First-principles data

V6MoFe (Cmmm) by MACE-MPA-0 (machine-learned potential) => lowest optical phonon at the zone centre (negative if imaginary) 172.6 cm⁻¹
MnAgO4 (P21/c) by r2SCAN with spin–orbit coupling => valence spin splitting 0.00 meV, valence spin splitting coefficient α 0.00 eV Å, conduction spin splitting 0.00 meV, conduction spin splitting coefficient α 0.00 eV Å
Au3Mn2 (Fmmm), neutral manganese-on-gold antisite defect (MnAu) (14-fold site), in the manganese-rich limit, using a cell of 30 atoms by WC (remark: doubtful: it includes the strain energy of another functional's geometry) => formation energy 0.7 eV
C12H9ClN2O4S (Cc) by r2SCAN+rVV10 shifted to the HSE06 gap => onset of direct absorption at 1 per μm 3.10 eV, calculated onset above band gap 0.04 eV, onset of direct absorption at 10 per μm 4.05 eV, direct absorption at 589 nm 0.00 per μm, efficiency of an ideal solar cell 0.5 μm thick by direct absorption 3.0 %
MoWNbSe6 (Cm), at a pressure of 2 GPa by rVV10 => volume 21 Å³ per atom
Au4Ti (I4/m) by MACE-MPA-0 (machine-learned potential) => lowest optical phonon at the zone centre (negative if imaginary) 58.13 cm⁻¹
SnBiF5 (C2) by r2SCAN+rVV10 => formation energy -2.5 eV per atom
ordered InSb0.5P0.5 (I-42d) by r2SCAN+rVV10 => highest phonon frequency 327 cm-1, highest longitudinal phonon frequency at gamma 327 cm-1, mean phonon frequency 160 cm-1, Debye temperature of the mean phonon frequency 308 K, widest phonon gap 102 cm-1, zero point energy 29.8 meV/atom